Simulation summary

Calculations on TmPt2Si (thulium platinum silicide) in No. 62 with r²SCAN yield a reflectance (450 nm) of 48 %, a reflectance (550 nm) of 49 %, a reflectance (633 nm) of 50 % and a reflectance (650 nm) of 50 %.

With r2SCAN+rVV10, we obtain for B1 YbTe a reflectance (450 nm) of 23 %, a reflectance (550 nm) of 20 %, a reflectance (633 nm) of 19 % and a reflectance (650 nm) of 19 %.

With r²SCAN, we obtain for La2MgZn4Si3 (lanthanum magnesium zinc silicide) in No. 115 a reflectance (450 nm) of 54 %, a reflectance (550 nm) of 53 %, a reflectance (633 nm) of 50 % and a reflectance (650 nm) of 50 %.

With r²SCAN, we obtain for Mg6Pd5Sb (magnesium palladium antimonide) in No. 71 a reflectance (450 nm) of 62 %, a reflectance (550 nm) of 66 %, a reflectance (633 nm) of 66 % and a reflectance (650 nm) of 67 %.

Calculations on SrLa3Ir8 in R3m with r²SCAN yield a reflectance (450 nm) of 55 %, a reflectance (550 nm) of 68 %, a reflectance (633 nm) of 69 % and a reflectance (650 nm) of 69 %.

With r²SCAN, we obtain for full-Heusler Ni2MnAl a reflectance (450 nm) of 42 %, a reflectance (550 nm) of 46 %, a reflectance (633 nm) of 44 % and a reflectance (650 nm) of 44 %.

With r²SCAN, we obtain for FeNi6Zn2 intermetallic in No. 189 a reflectance (450 nm) of 60 %, a reflectance (550 nm) of 61 %, a reflectance (633 nm) of 62 % and a reflectance (650 nm) of 62 %.

Calculations on MgRhCuGa intermetallic in No. 47 with r²SCAN yield a reflectance (450 nm) of 44 %, a reflectance (550 nm) of 46 %, a reflectance (633 nm) of 55 % and a reflectance (650 nm) of 56 %.

With r²SCAN, we obtain for SnNb5Se8 (tin niobium selenide) in No. 12 a reflectance (450 nm) of 35 %, a reflectance (550 nm) of 44 %, a reflectance (633 nm) of 47 % and a reflectance (650 nm) of 48 %.

Calculations on Ti2AlSn3 intermetallic in No. 38 with r²SCAN yield a reflectance (450 nm) of 51 %, a reflectance (550 nm) of 52 %, a reflectance (633 nm) of 51 % and a reflectance (650 nm) of 51 %.

With r²SCAN, we obtain for Nb6AuIn intermetallic in No. 200 a reflectance (450 nm) of 61 %, a reflectance (550 nm) of 63 %, a reflectance (633 nm) of 65 % and a reflectance (650 nm) of 64 %.

With r²SCAN, we obtain for Ta4NiP (tantalum nickel phosphide) in No. 97 a reflectance (450 nm) of 51 %, a reflectance (550 nm) of 49 %, a reflectance (633 nm) of 51 % and a reflectance (650 nm) of 52 %.

Calculations on CaY2Zn6 intermetallic in No. 191 with r²SCAN yield a reflectance (450 nm) of 39 %, a reflectance (550 nm) of 62 %, a reflectance (633 nm) of 68 % and a reflectance (650 nm) of 70 %.

With r2SCAN+rVV10, we obtain for NbNi2TeSe2 in No. 11 a reflectance (450 nm) of 45 %, a reflectance (550 nm) of 41 %, a reflectance (633 nm) of 43 % and a reflectance (650 nm) of 44 %.

Calculations on CaAg5In intermetallic in No. 119 with r²SCAN yield a reflectance (450 nm) of 61 %, a reflectance (550 nm) of 74 %, a reflectance (633 nm) of 81 % and a reflectance (650 nm) of 82 %.

With r²SCAN, we obtain for SrCaZn2Sn2 intermetallic in No. 164 a reflectance (450 nm) of 45 %, a reflectance (550 nm) of 59 %, a reflectance (633 nm) of 61 % and a reflectance (650 nm) of 60 %.

Calculations on Zn9GaAl2 intermetallic in No. 123 with r²SCAN yield a reflectance (450 nm) of 78 %, a reflectance (550 nm) of 74 %, a reflectance (633 nm) of 92 % and a reflectance (650 nm) of 94 %.

With r²SCAN, we obtain for Sc5Ir4Au in P4/mmm a reflectance (450 nm) of 31 %, a reflectance (550 nm) of 52 %, a reflectance (633 nm) of 64 % and a reflectance (650 nm) of 66 %.

Calculations on Cu3V4S8 (copper vanadium sulfide) in No. 8 with r²SCAN yield a reflectance (450 nm) of 30 %, a reflectance (550 nm) of 36 %, a reflectance (633 nm) of 35 % and a reflectance (650 nm) of 34 %.

With r²SCAN, we obtain for CaLaRu2Si4 (calcium lanthanum ruthenium silicide) in No. 6 a reflectance (450 nm) of 42 %, a reflectance (550 nm) of 42 %, a reflectance (633 nm) of 43 % and a reflectance (650 nm) of 43 %.

Calculations on La3Au4Al2 intermetallic in No. 12 with r²SCAN yield a reflectance (450 nm) of 49 %, a reflectance (550 nm) of 55 %, a reflectance (633 nm) of 59 % and a reflectance (650 nm) of 59 %.

With r²SCAN, we obtain for Sc4Rh3Au intermetallic in No. 123 a reflectance (450 nm) of 30 %, a reflectance (550 nm) of 42 %, a reflectance (633 nm) of 59 % and a reflectance (650 nm) of 61 %.

Calculations on SrMg2Zn2In2 intermetallic in No. 166 with r²SCAN yield a reflectance (450 nm) of 62 %, a reflectance (550 nm) of 62 %, a reflectance (633 nm) of 59 % and a reflectance (650 nm) of 58 %.

Calculations on Sc2AlSn2 in Immm with r²SCAN yield a reflectance (450 nm) of 48 %, a reflectance (550 nm) of 50 %, a reflectance (633 nm) of 54 % and a reflectance (650 nm) of 55 %.

Calculations on NiPdAs4 in P21/c with r²SCAN yield a reflectance (450 nm) of 62 %, a reflectance (550 nm) of 59 %, a reflectance (633 nm) of 58 % and a reflectance (650 nm) of 58 %.

With r²SCAN, we obtain for Mg3ZrRh2 intermetallic in No. 38 a reflectance (450 nm) of 50 %, a reflectance (550 nm) of 51 %, a reflectance (633 nm) of 52 % and a reflectance (650 nm) of 53 %.

With r²SCAN, we obtain for YAg2SnSe4 (yttrium silver tin selenide) in No. 10 a reflectance (450 nm) of 33 %, a reflectance (550 nm) of 27 %, a reflectance (633 nm) of 33 % and a reflectance (650 nm) of 35 %.

With r²SCAN, we obtain for Hf2CuIn intermetallic in No. 139 a reflectance (450 nm) of 43 %, a reflectance (550 nm) of 47 %, a reflectance (633 nm) of 52 % and a reflectance (650 nm) of 51 %.

Calculations on cubic Laves phase ScIr2 with r²SCAN yield a reflectance (450 nm) of 72 %, a reflectance (550 nm) of 72 %, a reflectance (633 nm) of 69 % and a reflectance (650 nm) of 68 %.

With r²SCAN, we obtain for Y5Mo2C7 (yttrium molybdenum carbide) in No. 65 a reflectance (450 nm) of 41 %, a reflectance (550 nm) of 43 %, a reflectance (633 nm) of 41 % and a reflectance (650 nm) of 40 %.

With r2SCAN+rVV10, we obtain for AuIn2Se4 in I-4 a reflectance (450 nm) of 28 %, a reflectance (550 nm) of 25 %, a reflectance (633 nm) of 19 % and a reflectance (650 nm) of 18 %.

With r²SCAN, we obtain for La2RhPdZn intermetallic in No. 11 a reflectance (450 nm) of 50 %, a reflectance (550 nm) of 50 %, a reflectance (633 nm) of 49 % and a reflectance (650 nm) of 49 %.